r2SCAN+rVV10, without spin-orbit coupling, averaged at 300 K, over all directions run on BeCd3Se4 [No. 121] finished: average hole effective mass = 0.71 m_0